DFT (r2SCAN) run on Ag3Cu3P2S8 (No. 1) finished: rms displacement along one axis (P, 0 K) = 4.6 pm, rms displacement along one axis (P, 300 K) = 8.7 pm, rms displacement along one axis (S, 0 K) = 5.2 pm, rms displacement along one axis (S, 300 K) = 10.7 pm, rms displacement along one axis (Cu, 0 K) = 5.5 pm, rms displacement along one axis (Cu, 300 K) = 13.3 pm
DFT (r2SCAN) run on α-PbO2-type F2Mg finished: rms displacement along one axis (F, 0 K) = 5.8 pm, rms displacement along one axis (F, 300 K) = 8.8 pm, rms displacement along one axis (Mg, 0 K) = 4.9 pm, rms displacement along one axis (Mg, 300 K) = 7.5 pm